Computed values

With hybrid DFT (HSE06), we obtain for Si on Hf's site next to Ti on Hf's site in HfSiO4 in I41/amd (remark: Si_Hf–Ti_Hf(-4) may not be converged) a binding energy (positive if they attract) (Si_Hf(-2) + Ti_Hf(-2) → Si_Hf–Ti_Hf(-4)) of -0.54 eV.

With r²SCAN and r²SCAN+rVV10, we obtain for BiNbF10 in P-1 a static dielectric constant of 7.

With r²SCAN+rVV10, we obtain for Sc5SbTe4 in Immm a permittivity at 633 nm (ε1) of 3.3 and a permittivity at 633 nm (ε2) of 5.3.

With r²SCAN+rVV10 and r²SCAN, we obtain for AgBi5S8 in F-43m a largest shear thickness coupling k2 of 0.4 %, a largest clamped film e31f of 0.13 C/m² and a largest harvesting figure of 0.07 GPa.

With G0W0+BSE, we obtain for K3AlF6 in Fm-3m (+2% (001) biaxial strain) a binding energy of the lowest direct exciton of 1.774 eV and a refractive index at 589 nm with excitons of 1.378. In the lab, unstrained K3AlF6 (I41/a) shows a refractive index of 1.377 (at 589 nm).

With DFT (r2SCAN), we obtain for a (110)-oriented Sr2Ta2O7 surface in C2/m a surface ionization energy of 6.3 eV.

With hybrid DFT (HSE06), we obtain for a (010)-oriented LaCrS3 surface in Pnma (film thickness 3.8 Å) a surface electron affinity of 4.8 eV.

With r²SCAN+rVV10, we obtain for a hexagonal Ta2GaC(0001)/hexagonal Mg(0001) stack a work of separation of 3.30 J/m², a shortest distance across of 3.03 Å and a contact potential of 1.16 eV.

With DFT (r2SCAN), we obtain for vacancy-ordered double perovskite Rb2SnCl6 in Fm-3m (-1% axial strain in the [001] direction) a density of 3.175 g/cm³, a mean distance to the nearest neighbour of 2.701 Å, a shortest distance from Sn to its first shell of neighbours of 2.444 Å, a longest distance from Sn to its first shell of neighbours of 2.450 Å and a mean transverse strain of 0.328 %.

Calculations on CdY2O4 in Cmcm with r²SCAN+D3(BJ) yield a volume of 14 Å³/atom.

With DFT (r2SCAN), we obtain for MgGeSe3 in Pnma a density of 5.074 g/cm³, a mean distance to the nearest neighbour of 2.584 Å, a lattice constant a of 6.814 Å, a lattice constant b of 9.872 Å, a lattice constant c of 6.496 Å and a mean distance from the Se site to its first shell of neighbours of 2.644 Å.

Calculations on BaAg5S4 in P-1 with r²SCAN+rVV10 yield a bulk modulus of 29 GPa.